First-principles data

* LiBaH3 in Pm-3m: r2SCAN meta-GGA C_v(50 K) 15.5 J/(mol K), C_v(100 K) 27.0 J/(mol K), C_v(200 K) 50.0 J/(mol K), C_v(298 K) 71.0 J/(mol K), C_v(600 K) 104.5 J/(mol K), C_v(1000 K) 116.5 J/(mol K)
* Co3Pd in Pm-3m, (111) surface, 4.1 Å film: PBEsol+DMFT electronic specific-heat coefficient γ 149.04 mJ/(mol K²)
* InBPAs in P3m1: r2SCAN meta-GGA standard entropy at 298.15 K 100.60 J/(mol K)
* orthorhombic Sc2Fe3Si5 in Ibam, No. 72: r2SCAN meta-GGA distance to the convex hull 17 meV per atom, cohesive energy 5.07 eV per atom, density of states at the Fermi level 0.27 per eV per atom, band value of the electronic specific heat coefficient 6.4 mJ/(mol K²), density 4.81 g cm⁻³; vs measured: Sc2Fe3Si5 (P4/mnc): density = 4.82 g/cm³
* tetragonal CdNiSnSe4 in I-4, No. 82, lattice parameters set to CdZnSnSe4 values: PBEsol+DMFT electronic specific-heat coefficient γ 45.654 mJ/(mol K²)
* Sr3TaP3O in Pnma: r²SCAN+rVV10 lattice vibrational entropy at 50 K 27.2 J/(mol K), lattice vibrational entropy at 100 K 85.6 J/(mol K), lattice vibrational entropy at 200 K 181.6 J/(mol K), lattice vibrational entropy at 298 K 249.6 J/(mol K), lattice vibrational entropy at 600 K 380.8 J/(mol K), lattice vibrational entropy at 1000 K 480.8 J/(mol K)
* hexagonal Ti5Co in P63/mmc, No. 194: PBEsol+DMFT electronic specific-heat coefficient γ 22.038 mJ/(mol K²)
* tetragonal YSc2Mg in I4/mmm, No. 139: r2SCAN meta-GGA distance to the convex hull 58 meV per atom, cohesive energy 3.47 eV per atom, density of states at the Fermi level 0.79 per eV per atom, band value of the electronic specific heat coefficient 7.48 mJ/(mol K²), density 3.19 g cm⁻³